Computed values

compound & symmetry & system & method & remark & result \\
\hline
SrAgAsO4 & Cmcm & Si on As's site & HSE & further charges may be stable & (0/−1) level relative to the valence band maximum 0.60 eV; (0/−1) level's depth below the conduction band minimum 2.52 eV \\
BaWTeO5F2 & P21/c & La on Ba's site & HSE & further charges may be stable & (+1/0) level relative to the valence band maximum 3.69 eV; (+1/0) level's depth below the conduction band minimum 0.84 eV \\
cubic yttrium oxide & #206 & $\mathrm{Pd_{i}}$ defect & r²SCAN with HSE06 band edges & further charges may be stable & (+1/0) level relative to the valence band maximum 2.87 eV; (+1/0) level's depth below the conduction band minimum 2.78 eV; (0/−2) level relative to the valence band maximum 5.18 eV; (0/−2) level's depth below the conduction band minimum 0.47 eV \\
Ba1 La2 O5 Zn1 & #140 & $\mathrm{V_{Ba}}$ defect & HSE & - & (0/−2) level relative to the valence band maximum 0.49 eV; (0/−2) level's depth below the conduction band minimum 4.16 eV \\
half-Heusler TaRuSb & - & $\mathrm{V_{Sb}}$ defect & HSE & - & (−2/−3) level relative to the valence band maximum 1.14 eV \\
Ag1 Au1 O2 & #14 & $\mathrm{Sr_{Ag}}$ defect & HSE & - & (+1/0) level relative to the valence band maximum 1.73 eV; (+1/0) level's depth below the conduction band minimum 0.08 eV \\
Cd1 Mg1 Se2 & #115 & $\mathrm{V_{Se}}$ defect & DD-RSH-CAM & further charges may be stable & (+2/0) level relative to the valence band maximum 1.93 eV; (+2/0) level's depth below the conduction band minimum 1.27 eV \\
Ba1 Mo4 O16 P2 & #121 & $\mathrm{F_{O}}$ defect, Wyck. 8i, x/a = 0.14, y/b = 0.14, z/c = 0.22 & r²SCAN with HSE06 band edges & further charges may be stable & (+1/0) level relative to the valence band maximum 1.26 eV; (+1/0) level's depth below the conduction band minimum 1.96 eV \\
La2MgZnTe5 & Cmc21 & Mg vacancy & r²SCAN+rVV10 with HSE06 band edges & further charges may be stable & (+2/0) level relative to the valence band maximum 0.08 eV; (+2/0) level's depth below the conduction band minimum 1.30 eV; (0/−2) level relative to the valence band maximum 0.21 eV; (0/−2) level's depth below the conduction band minimum 1.16 eV \\
HfI4 & C2/c & interstitial Cu & r²SCAN+rVV10 with HSE06 band edges & - & (+1/0) level relative to the valence band maximum 2.17 eV; (+1/0) level's depth below the conduction band minimum 0.69 eV \\
BaPbF6 & R-3 & interstitial H & DD-RSH-CAM & - & (+1/−1) level relative to the valence band maximum 6.52 eV; (+1/−1) level's depth below the conduction band minimum 1.95 eV \\
a-Hf$_{18.18}$Si$_{18.18}$O$_{45.45}$N$_{18.18}$ & - & $\mathrm{Se_{Si}}$ defect, site-to-site average & HSE & this method failed its lab check in oxides; a learned potential made the glass; the carrier often lies away from the defect & (+2/+1) level relative to the valence band maximum 1.12 eV; (+2/+1) level's depth below the conduction band minimum 3.26 eV; (+1/0) level relative to the valence band maximum 0.75 eV; (+1/0) level's depth below the conduction band minimum 3.63 eV; (+2/0) level relative to the valence band maximum 0.94 eV; (+2/0) level's depth below the conduction band minimum 3.45 eV \\